First-principles data

| formula | symmetry | system | theory | remark | result | measured |
|---|---|---|---|---|---|---|
| YCoRh2B | P4/mmm | - | DFT (r2SCAN) | - | (ρλ)_max (worst transport axis) 32.3 ×10⁻¹⁶ Ω m²; current spin polarization -48 % | - |
| TlSmP2Se6 | P21 | - | r²SCAN+rVV10 | - | closest P–Se contact distance 2.13 angstrom; closest Sm–Se contact distance 3.03 angstrom; closest Tl–Se contact distance 3.23 angstrom | - |
| Ba2ZnAs2 | Cmc21 | - | r²SCAN+rVV10 | - | constant-volume specific heat capacity at 298 K 0.247 kJ/(kg K) | - |
| SrLa2O4 | Fd-3m | La-site Cr (Cr_{La}) | hybrid DFT (HSE06) | - | acceptor level (0/-) above Ev 3.60 eV; acceptor level (0/-) below Ec 1.54 eV; transition level (-/3-) above Ev 4.83 eV; transition level (-/3-) below Ec 0.31 eV | - |
| Na2W4O13 | P-1 | - | G0W0 from r²SCAN (with r²SCAN's spin-orbit coupling added) | - | calculated lowest direct energy gap at the G0W0 level including spin–orbit interaction 5.04 eV; calculated energy of the minimum direct gap above Eg in G₀W₀ with SO coupling 0.05 eV | - |
| WSe3O12 | C2 | +2% uniaxial strain along [001] | hybrid DFT (HSE06) | - | calculated Eg 1.52 eV | - |
| orthorhombic LaScO3 | Pnma | - | r²SCANh | - | total (electronic + ionic) dielectric constant 28.2 | static permittivity = 30 (298 K) |
| Ta12Sn3Bi | Pmmm | - | DFT (r2SCAN) | - | C_abs/V of a small sphere in water (400–700 nm) 11 μm²/μm³; C_abs/V of a small sphere in water (700–1350 nm) 4.2 μm²/μm³ | - |
| Ni5Ir2Zn | Fmm2 | - | hybrid DFT (HSE06) | - | calculated Eg 0.00 eV | - |
| BaBiLiSSe2 | Cmcm | - | DFT-PBEsol | - | hole conductivity effective mass (directional harmonic mean) 0.343 m_0 | - |
| 2H-MoTe2 | P63/mmc | Mo-site Ta (Ta_{Mo}) | r²SCAN+rVV10 with HSE06 band edges | - | acceptor level (0/-) above Ev 0.08 eV; acceptor level (0/-) below Ec 1.11 eV | - |
| CaCePt4 | F-43m | - | DFT (r2SCAN) | - | N(EF) 1.04 per eV per atom | - |
| NaCeTeSe | R3m | - | r²SCAN+rVV10 | - | closest Ce–Se contact distance 2.99 angstrom; closest Na–Se contact distance 3.12 angstrom; closest Ce–Te contact distance 3.18 angstrom | - |
| MoH3F3 | R3m | at 8 GPa | G0W0+BSE | - | exciton binding energy (lowest direct state) 2.184 eV; EX (lowest bright state) 3.322 eV; index of refraction at 589 nm (excitons included) 2.093 | - |
| CrVO4 | Imma | - | r²SCAN+U shifted to the HSE06 gap | - | real part of the refractive index for E ∥ a at 589 nm 2.88; refractive index along the b axis at 589 nm 2.81; index of refraction along c at a wavelength of 589 nm 2.49 | - |
| Ir2Ge3 | R-3c | - | DFT (r2SCAN) | - | closest Ir–Ge contact distance 2.42 angstrom | - |
| Rb2UO2F4 | C2/m | - | DFT (r2SCAN) | - | Rb-site Vzz -2.76 ×10²¹ V/m²; (Vxx − Vyy)/Vzz at the Rb site 0.49; magnitude of e²qQ/h at the Rb site 8.91 MHz; highest NQR transition frequency for Rb 4.63 MHz; U-site Vzz 85.5 ×10²¹ V/m²; (Vxx − Vyy)/Vzz at the U site 0.60 | - |
| In4AlP3Sb2 | Imm2 | - | DFT-PBEsol | - | lowest q = 0 optical phonon frequency ν_opt (minus sign if imaginary) 30.90 1/cm | - |
| BaTe3 | P-421m | positive charge carriers (holes) | r²SCAN + SOC | The undoped crystal's own electrons and holes change the coefficient by 10 μV/K or more up to 10¹⁹ per cm³ at 900 K, and the second set's often at heavier doping and lower temperature too. Those values hang on the gap, and on giving electrons and holes the same relaxation time. r2SCAN usually makes a gap too narrow. HSE06 gives these bands a gap of 1.38 eV | thermopower at 900 K for a doping level of 1e+18 cm⁻³ 224 uV/K; thermopower at 900 K for a doping level of 1e+19 cm⁻³ 581 uV/K; thermopower at 900 K for a doping level of 1e+20 cm⁻³ 398 uV/K; thermopower at 900 K for a doping level of 1e+21 cm⁻³ 201 uV/K | - |
| Sr6SnO8 | Fm-3m | O self-interstitial (O_{i}) | r²SCAN with HSE06 band edges | - | donor level (+/0) above Ev 0.85 eV; donor level (+/0) below Ec 3.12 eV; acceptor level (0/-) above Ev 2.71 eV; acceptor level (0/-) below Ec 1.25 eV; double acceptor level (-/2-) above Ev 3.25 eV; double acceptor level (-/2-) below Ec 0.72 eV | - |
| Y8As3PS4 | R-3m | - | DFT (r2SCAN) | - | spectral width of the indefinite-permittivity range 0.00 eV; average interband ε₂ between 800 and 2500 nm 1.8 | - |
| PdGeSeS2 | C2/m | - | r²SCAN+rVV10 | - | stiffness coefficient c44 20.8 GPa; stiffness coefficient c55 3.9 GPa; stiffness coefficient c66 7.1 GPa; stiffness coefficient c15 0.9 GPa; stiffness coefficient c25 -0.9 GPa; stiffness coefficient c35 -0.8 GPa | - |
| Sr2BiInO6 | P21/c | - | DFT (r2SCAN) | - | root-mean-square displacement of strontium atoms along a at 298 K 0.086 angstrom; root mean square displacement (RMSD) of Sr along the crystallographic b axis at 298 K 0.086 angstrom; root-mean-square displacement of strontium along the c axis at 298 K 0.087 angstrom; root-mean-square displacement of bismuth atoms along a at 298 K 0.058 angstrom; root mean square displacement (RMSD) of Bi along the crystallographic b axis at 298 K 0.057 angstrom; root-mean-square displacement of bismuth along the c axis at 298 K 0.057 angstrom | - |
| Na2HgSiS3Se | Cm | - | DFT-PBEsol | without LO-TO splitting | highest Γ-point phonon frequency 534 1/cm | - |